First-principles data

| Formula | Space group | Method | Remark | Result |
|---|---|---|---|---|
| K2SnCl6 | P2_1/c, No. 14 | r2SCAN+rVV10 | - | net moment per formula unit 0.00 μB |
| La2PtGe2 | P4_2mc, No. 105 | PBEsol | - | net moment 0.00 μB/formula unit |
| Mo4Rh8Co3Ni | Cm, No. 8 | HSE06 | another spin order may be lower | magnetic moment 6.80 μB/formula unit |
| BiSn2S2Br3 | Cmcm, No. 63 | r2SCAN+rVV10 | - | total spin moment 0.00 μB/formula unit |
| RbOH | P4mm, No. 99 | r2SCAN | - | magnetic moment 0.00 μB/formula unit |
| Rb2NaIrH6 | Fm-3m | r2SCAN+rVV10 | - | magnetic moment per formula unit 0.00 μB |
| Sc10Zr5Ru10Ag9Si | I4, No. 79 | r2SCAN | - | net magnetic moment 0.00 μB/formula unit |
| In3Se2S2 | C2/m, No. 12 | r2SCAN | - | magnetic moment 0.00 μB/formula unit |
| NbMo2O8 | C2/m, No. 12 | r2SCAN+rVV10 | the magnetic order is undecided | net moment 0.48 μB/formula unit |
| ZnMoTeO6 | P2_12_12, No. 18 | PBE | - | net moment m per formula unit 0.00 Bohr magnetons |
| Cr2N | P-31m, No. 162 | PBE+D3 | in its own antiferromagnetic order | net magnetic moment 0.00 μB/formula unit |
| SrBeF4 | P2_1/c, No. 14 | r2SCAN+rVV10 | - | net magnetic moment 0.00 μB per formula unit |
| LaPaO4 | I4_1/amd, No. 141 | r2SCAN | - | total magnetic moment per formula unit 0.00 μB |
| PrHS | P6_3/mmc, No. 194 | r2SCAN | 4f moments left out | net moment per formula unit 0.00 μB |
| C7H13EuN2O12 | P-1, No. 2 | r2SCAN+rVV10 | - | total spin moment 6.00 μB per formula unit |
| LiAgVF6 | P312, No. 149 | r2SCAN | another spin order may be lower | net moment m per formula unit 1.00 Bohr magnetons |
| W2IrB6 | Cmcm, No. 63 | r2SCAN | - | magnetic moment per formula unit 0.00 μB |
| SrPu3Br8 | R-3m | r2SCAN+rVV10 | - | total magnetic moment 18.0 μB per formula unit |
| GaAlS2 | P3m1, No. 156 | rev-vdW-DF2 | - | net moment per formula unit 0.00 μB |
| Cd3TeS2 | Cc | r2SCAN | - | total magnetic moment 0.00 μB per formula unit |
| Be3ZnPo4 | R3m | r2SCAN | - | total spin moment per formula unit 0.00 μB |
| LiMnN | Pmn2_1, No. 31 | LDA | the magnetic order is undecided | total magnetic moment per formula unit 0.00 μB |
| CaMn2Bi2 | P2_1/m, No. 11 | PBEsol | not the ground state | total magnetic moment per formula unit 6.70 μB |
| Ba3MnVO7 | I4mm, No. 107 | r2SCAN | another spin order may be lower | net magnetic moment 4.00 μB per formula unit |
| GdPt3Ge | P4mm, No. 99 | r2SCAN | other calculations of this phase find no net moment | total spin moment 7.14 μB/formula unit |
| LaAl | Cmcm, No. 63 | r2SCAN | - | magnetic moment 0.00 μB/formula unit |
| Cs2MoTlF6 | Fm-3m | LDA | - | magnetic moment 3.0 μB per formula unit |
| AgMg3Pd(PO4)3 | C2/c, No. 15 | r2SCAN+rVV10 | - | total magnetic moment per formula unit 0.00 μB |
| PbIF7 | P-42_1m, No. 113 | PBE | - | net moment 0.00 μB/formula unit |
| NiB3 | I4/mmm, No. 139 | r2SCAN | - | total magnetic moment 0.00 μB per formula unit |
| CsVWO6 | Cc, No. 9 | HSE06 | - | total spin moment 0.00 μB/formula unit |
| trirutile CoTa2O6 | - | r2SCAN+U | - | magnetic moment per formula unit 0.00 μB |